Calculated properties

KPd4F12 [R-3] / r²SCAN / unit cell volume (hexagonal axes): 741.5 Å³ / number of formula units Z: 3
alpha-cristobalite GeO2 [P41212] / WC / unit cell volume: 180.3 Å³ / number of formula units Z: 4 / volume per atom: 15.03 Å³
orthorhombic ordered Hf0.5Zr0.5NbN2 [Pmm2] / GGA-PBE / unit cell volume (8 atoms): 89.95 Å³
rhombohedral PtAl4 [R-3m] / PET-OMat-S (machine-learned potential) / unit cell volume (hexagonal axes): 241.2 Å³ / number of atoms in the cell: 15